formula  symmetry  theory  remark  result
TlIn2I3  P21/m  r²SCAN+rVV10  -  volume of the conventional unit cell 442.7 Å³; number of formula units Z 2; volume per atom 36.89 Å³
TbPdAl5  P4/mmm  hybrid DFT (HSE06)  -  volume of the conventional unit cell 127.3 Å³; number of atoms in the cell 7
Zn3Pd5  Cmmm  PET-MAD-S 1.6 (machine-learned potential)  -  volume of the conventional unit cell (16 atoms) 227.5 Å³
Sc13Ga2  P-1  DFT (r2SCAN)  -  volume of the conventional unit cell 350.4 Å³; number of formula units Z 1
Ba4Sr2Te3S3  Cm  DFT (r2SCAN)  -  volume of the conventional unit cell 874.7 Å³; number of atoms in the cell 24; volume per atom 36.44 Å³
Nb3Au2  I4/mmm  r²SCAN+rVV10  -  volume of the conventional unit cell (10 atoms) 175.0 Å³
ScAlN2  R3m  DFT (PBEsol)  -  volume of the conventional unit cell (hexagonal axes) 147.9 Å³; number of formula units Z 3
Z-phase TaCrN  P4/nmm  DFT (LDA)  -  volume of the conventional unit cell 64.14 Å³; number of formula units Z 2
GeTiO3  R-3  WC  doubtful: it relaxed to a cell whose proportions differ from the given one's by over 8%  volume of the conventional unit cell (hexagonal axes) 414.6 Å³; number of formula units Z 6
Si3Sn  Fm-3m  LAK  -  volume of the conventional unit cell 281.7 Å³; number of formula units Z 4
NaLuMg6S8  R3m  hybrid DFT (HSE06)  -  volume of the conventional unit cell (hexagonal axes, Z = 3) 1082 Å³
Ti2Mo3WC3  P3m1  DFT (LDA)  -  volume of the conventional unit cell (Z = 1) 108.8 Å³
C15 YFe2  Fd-3m  DFT (PBE)  -  volume of the conventional unit cell 385.0 Å³; number of atoms in the cell 24; volume per atom 16.04 Å³
YbCuAs2  P4/nmm  DFT (r2SCAN)  -  volume of the conventional unit cell (8 atoms) 147.8 Å³
TaMo2Se4S2  Cm  rev-vdW-DF2  -  volume of the conventional unit cell 359.0 Å³; number of atoms in the cell 18; volume per atom 19.95 Å³
Ni2AuIn  P4/mmm  DFT (r2SCAN)  -  volume of the conventional unit cell (Z = 1) 57.44 Å³; volume per atom 14.36 Å³
L12 PdAu3  Pm-3m  vdW-DF2  -  volume of the conventional unit cell 78.08 Å³; number of formula units Z 1; volume per atom 19.52 Å³
Al2PSb  R3m  DFT (PBEsol)  -  volume of the conventional unit cell (hexagonal axes) 591.5 Å³; number of formula units Z 6
SrRh2P2  I4/mmm  DFT (PBE)  -  volume of the conventional unit cell 186.5 Å³; number of atoms in the cell 10
Dy4MgS7  C2/m  r²SCAN+rVV10  -  volume of the conventional unit cell (Z = 2) 528.0 Å³; volume per atom 22.00 Å³
Rb2O2  P-62m  DFT (r2SCAN)  -  volume of the conventional unit cell (Z = 3) 251.5 Å³
AgZn6AlTe2S6  Fmm2  DFT (r2SCAN)  -  volume of the conventional unit cell 1421 Å³; number of atoms in the cell 64
Ba6As3IBr2  C2/m  r²SCAN+rVV10  -  volume of the conventional unit cell 941.0 Å³; number of atoms in the cell 24
TiTaGe2Si2  F222  optB88-vdW  -  volume of the conventional unit cell 378.3 Å³; number of atoms in the cell 24